| compound | space group | case | theory | remark | result |
|---|---|---|---|---|---|
| Sb4As2Se3 | #12 | As monovacancy, at the chemical potential limit most favorable to the defect | r2SCAN+rVV10 with HSE06 band edges | further charges may be stable | formation energy (EF = Eg/2) 0.89 eV |
| Ca-Ag-Ga compound Ca2Ag6Ga | #166 | - | DFT-r2SCAN | metallic, and in good metals electrons carry most of the heat | Pugh's ratio B/G 3.34; longitudinal wave velocity 3.71 km/s; shear wave velocity 1.72 km/s; mean sound speed 1.93 km/s; ΘD 210 K; minimum lattice thermal conductivity 0.53 W/m·K |
| a-InGaZnO4 | - | substitutional Pb on the Ga site, site average | DFT-HSE06 | this method missed its lab check; a learned potential made the glass; often inside a band | E_vert(0→-1) referenced to the valence band maximum 2.79 eV; EC − Et, vertical transition 0 → -1 -0.10 eV |
| Pd-Ag-Au compound Pd3Ag2Au3 | #71 | - | DFT-r2SCAN | - | N_4d(EF) of Pd in states/(eV·Pd atom) 0.24; N_4d(EF) of Ag in states/(eV·Ag atom) 0.031; N_5d(EF) of Au in states/(eV·Au atom) 0.074 |
| amorphous In30Si28Ga22Zn20 oxide | - | - | DFT-r2SCAN | a learned potential made the glass | low-frequency dielectric constant 10.049 |
| lithium cerium yttrium sulfide (Li3CeY2S6) | #12 | - | DFT-HSE06 | - | calculated direct band gap 2.69 eV |
| BaK2HfSe3S | P1 | - | DFT-HSE06 | - | conduction-band effective mass 0.85 m_0 |
| LiAlS2 | P-4m2 | - | DFT-PBEsol | without LO-TO splitting | maximum zone-center phonon frequency (no LO-TO splitting) 487 cm-1 |
| zirconium iron phosphide (ZrFeP) | #129 | - | DFT-r2SCAN | - | N_4d(EF) of Zr in states/(eV·Zr atom) 0.37; N_3d(EF) of Fe in states/(eV·Fe atom) 0.32; N_3p(EF) of P in states/(eV·P atom) 0.060 |
| Ba-Rh-In compound BaRhIn4 | #51 | - | DFT-r2SCAN | - | electronic density of states at the Fermi level N(EF) 0.29 per eV per atom |
| ordered Rb0.5K0.5NaS | #99 | temp. 300 K | r2SCAN+rVV10 | - | cutoff frequency for 50% of the phonon heat transport in 100 nm grains 56 cm-1; cutoff frequency for 90% of the phonon heat transport in 100 nm grains 178 cm-1 |
| Y-Zn compound YZn3 | #63 | - | DFT-r2SCAN | - | real permittivity ε′ at 633 nm -1.3; imaginary part of the dielectric function at 633 nm 20 |
| InOBr on GaSe | - | - | r2SCAN+rVV10 with HSE06 band edges | this method failed a lab check: barrier for holes | VBO (GaSe − InOBr) 1.61 eV |
| ordered CsI0.5Br3.5 | #139 | - | r2SCAN+rVV10 shifted to the HSE06 gap | - | refractive index for 589 nm light polarised normal to the c axis 3.38; nc(589 nm) 3.25 |
| Ti-Sn compound Ti3Sn | #221 | biaxially strained by -2.4% in the (110) plane | DFT (LDA) | doubtful | Fermi-surface average of vF 1.971 10⁵ m/s |
| Ba2SrRuS6 | I4/m | at 4.5 GPa | DFT-r2SCAN | - | maximum local spin moment 0.000 μB |